DFT results

Within r2SCAN+rVV10 and r2SCAN, AgGaSe2 (No. 115) is found to have a highest figure of merit for piezoelectric energy harvesting of 0.28 GPa.